SrZnO2 (strontium zincate) [Pnma, orthorhombic]; DFT (r2SCAN); thermal expansion coefficient along the a axis at 300 K: 8.3 10⁻⁶/K; b-axis CTE at 300 K: 11.2 10⁻⁶/K; coefficient of thermal expansion (CTE) in the c direction at 300 K: 14.5 10⁻⁶/K
Sn3Sc5 [P63/mcm, hexagonal]; DFT (r2SCAN); thermal expansion coefficient along the a axis at 300 K: 10.1 10⁻⁶/K; b-axis CTE at 300 K: 10.1 10⁻⁶/K; coefficient of thermal expansion (CTE) in the c direction at 300 K: 13.6 10⁻⁶/K
AlCuSeS [Cc, monoclinic]; DFT (r2SCAN); thermal expansion coefficient along the a axis at 300 K: 10.3 10⁻⁶/K; b-axis CTE at 300 K: 10.8 10⁻⁶/K; coefficient of thermal expansion (CTE) in the c direction at 300 K: 6.9 10⁻⁶/K
Al2Ru2LaB [P4/mmm, tetragonal]; DFT (r2SCAN); thermal expansion coefficient along the a axis at 300 K: 5.5 10⁻⁶/K; b-axis CTE at 300 K: 5.5 10⁻⁶/K; coefficient of thermal expansion (CTE) in the c direction at 300 K: 10.9 10⁻⁶/K